Calculated properties

crystal	symmetry	system	theory	result
rhombohedral Y$_{3}$O$_{3}$Se	R$\bar{3}$, no. 148	at a temperature of 300 K	DFT (r2SCAN)	lattice thermal conductivity (a) 11 W/(m K); lattice thermal conductivity (b) 11 W/(m K); lattice thermal conductivity (c) 7.8 W/(m K)
orthorhombic Ga$_{5}$P$_{3}$Te$_{3}$	Pmm2, no. 25	at a temperature of 600 K	r2SCAN+rVV10	lattice thermal conductivity (a) 5.4 W/(m K); lattice thermal conductivity (b) 2.4 W/(m K); lattice thermal conductivity (c) 2.5 W/(m K)
monoclinic Co$_{2}$(TeO$_{3}$)Cl$_{2}$	P2$_{1}$/m, no. 11	at a temperature of 300 K	r2SCAN+U+rVV10	lattice thermal conductivity (a) 3.4 W/(m K); lattice thermal conductivity (b) 3.5 W/(m K); lattice thermal conductivity (c) 1.4 W/(m K)
orthorhombic ordered Mg$_{0.5}$Zn$_{0.5}$S	Pmc2$_{1}$, no. 26	at a temperature of 300 K	DFT (r2SCAN)	lattice thermal conductivity 14 W/(m K); isotopically pure lattice thermal conductivity 15 W/(m K); lattice thermal conductivity in 100 nm grains 6.7 W/(m K); lattice thermal diffusivity 8.2 mm²/s; isochoric heat capacity 1.74 MJ/(m³ K); heat capacity weighted anharmonic linewidth percent of frequency 1.0
monoclinic Ca$_{2}$GaTaO$_{6}$	P2$_{1}$/c, no. 14	at a temperature of 600 K	DFT (r2SCAN)	lattice thermal conductivity 3.2 W/(m K); isotopically pure lattice thermal conductivity 3.2 W/(m K); lattice thermal conductivity in 100 nm grains 2.8 W/(m K); lattice thermal diffusivity 0.94 mm²/s; isochoric heat capacity 3.37 MJ/(m³ K); heat capacity weighted anharmonic linewidth percent of frequency 5.0
orthorhombic Ba$_{2}$MgBiSb	Cmc2$_{1}$, no. 36	at a temperature of 600 K	r2SCAN+rVV10	lattice thermal conductivity 0.80 W/(m K); isotopically pure lattice thermal conductivity 0.80 W/(m K); lattice thermal conductivity in 100 nm grains 0.64 W/(m K); lattice thermal diffusivity 0.75 mm²/s; isochoric heat capacity 1.06 MJ/(m³ K); heat capacity weighted anharmonic linewidth percent of frequency 4.0
orthorhombic GdLu$_{7}$O$_{12}$	I2$_{1}$2$_{1}$2$_{1}$, no. 24	at a temperature of 300 K	DFT (r2SCAN)	lattice thermal conductivity 12 W/(m K); isotopically pure lattice thermal conductivity 12 W/(m K); lattice thermal conductivity in 100 nm grains 5.6 W/(m K); lattice thermal diffusivity 5.0 mm²/s; isochoric heat capacity 2.38 MJ/(m³ K); heat capacity weighted anharmonic linewidth percent of frequency 1.3
kesterite Ag2ZnGeS4	I-4	at 300 K	DFT (r2SCAN)	lattice thermal conductivity (a) 0.79 W/(m K); lattice thermal conductivity (b) 0.79 W/(m K); lattice thermal conductivity (c) 0.66 W/(m K)
α-cobalt orthosilicate	-	at a temperature of 300 K	r2SCAN+U	lattice thermal conductivity 6.0 W/(m K); isotopically pure lattice thermal conductivity 6.0 W/(m K); lattice thermal conductivity in 100 nm grains 4.3 W/(m K); lattice thermal diffusivity 2.1 mm²/s; isochoric heat capacity 2.80 MJ/(m³ K); heat capacity weighted anharmonic linewidth percent of frequency 2.1
trigonal Ba$_{3}$MgTaNbO$_{9}$	P3m1, no. 156	at a temperature of 300 K	DFT (r2SCAN)	lattice thermal conductivity (a) 5.3 W/(m K); lattice thermal conductivity (b) 5.3 W/(m K); lattice thermal conductivity (c) 4.7 W/(m K)
monoclinic BaIn$_{2}$As$_{2}$	P2/m, no. 10	at a temperature of 600 K	r2SCAN+rVV10	lattice thermal conductivity 1.4 W/(m K); isotopically pure lattice thermal conductivity 1.4 W/(m K); lattice thermal conductivity in 100 nm grains 1.1 W/(m K); lattice thermal diffusivity 1.0 mm²/s; isochoric heat capacity 1.39 MJ/(m³ K); heat capacity weighted anharmonic linewidth percent of frequency 2.7
TaSbO5	C2/c	at 300 K	DFT (r2SCAN)	lattice thermal conductivity 5.2 W/(m K); isotopically pure lattice thermal conductivity 5.2 W/(m K); lattice thermal conductivity in 100 nm grains 4.2 W/(m K); lattice thermal diffusivity 2.1 mm²/s; isochoric heat capacity 2.49 MJ/(m³ K); heat capacity weighted anharmonic linewidth percent of frequency 5.4